Simulation summary

| crystal | space group | method | result |
|---|---|---|---|
| TiAlBr5Cl | P1 | DFT (r2SCAN) | volume of the unit cell (Z = 1) 203.1 Å³ |
| Mg2Zn3O5 | Imm2 | DFT-PBEsol | volume of the unit cell 236.1 Å³; number of atoms in the cell 20; volume per atom 11.80 Å³ |
| La2Zn2GeIn | Amm2 | hybrid DFT (HSE06) | volume of the unit cell 295.8 Å³; number of atoms in the cell 12 |
| RbCsSBr3I3 | R3m | DFT-PBEsol | volume of the unit cell (hexagonal axes) 957.0 Å³; number of formula units Z 3 |
| TiNb2Ge6 | C222 | DFT (r2SCAN) | volume of the unit cell 288.3 Å³; number of formula units Z 2 |
| Nb3ZrO8 | C222 | DFT-PBEsol | volume of the unit cell (24 atoms) 292.8 Å³ |
| YScNi4 | F-43m | DFT (r2SCAN) | volume of the unit cell 341.5 Å³; number of formula units Z 4 |
| AlCo5Si2 | Pbam | DFT-PBE | volume of the unit cell (16 atoms) 173.8 Å³; volume per atom 10.86 Å³ |
| Cs2NaSbF6 | R3m | DFT (r2SCAN) | volume of the unit cell (hexagonal axes) 873.6 Å³; number of formula units Z 3; volume per atom 29.12 Å³ |
| L21 SnCuNi2 | - | r2SCAN+SOC | volume of the unit cell (Z = 4) 207.0 Å³ |
| SiGe | P-4m2 | MS2 | volume of the unit cell 171.0 Å³; number of formula units Z 4 |
| GaPt5P | P4/mmm | HSEsol | volume of the unit cell 102.4 Å³; number of atoms in the cell 7 |
| ScInO3 | Cm | DFT-PBE | volume of the unit cell 260.5 Å³; number of atoms in the cell 20 |
| KRbBr2 | P4/mmm | PBE+D4 | volume of the unit cell 157.5 Å³; number of formula units Z 1 |
| scandium oxybromide (ScOBr) | C2/m | r2SCAN+D3(BJ)-ATM | volume of the unit cell 474.4 Å³; number of formula units Z 8 |
| RhMnO4 | P21/c | r2SCAN+U | volume of the unit cell (12 atoms) 118.0 Å³ |